r2SCAN predicts that Sc2MoN4 (Fd-3m) (temperature: 300) has a lattice contribution to the c-axis thermal conductivity at 300 K from Boltzmann transport theory at the r2SCAN level of 16.38 W/(m·K).
r2SCAN+rVV10 predicts that Ba2Sn (Fm-3m) (temperature: 300) has a lattice contribution to the c-axis thermal conductivity at 300 K from Boltzmann transport theory at the r2SCAN level of 2.60 W/(m·K).